DFT results

We ran r2SCAN+rVV10 on ZrW2O8 in C2/m and found that its electron effective mass m_n* (density of states) is 1.6 m0, its effective DOS N_c (T = 300 K) is 5.3e+19 per cm³, its splitting between the lowest and second-lowest conduction bands is 0.04 eV, its effective hole mass is 2.3 m0, its effective hole mass for density of states calculations is 3.6 m0 and its valence band effective density of states N_v at 300 K is 1.7e+20 per cm³. When C8H8N8S2Zn in P-1 is calculated with r2SCAN+rVV10, the electron effective mass m_n* (density of states) is 7.6 m0, the effective DOS N_c (T = 300 K) is 5.2e+20 per cm³, the splitting between the lowest and second-lowest conduction bands is 0.02 eV, the effective hole mass is 19 m0, the effective hole mass for density of states calculations is 11 m0 and the valence band effective density of states N_v at 300 K is 9.4e+20 per cm³.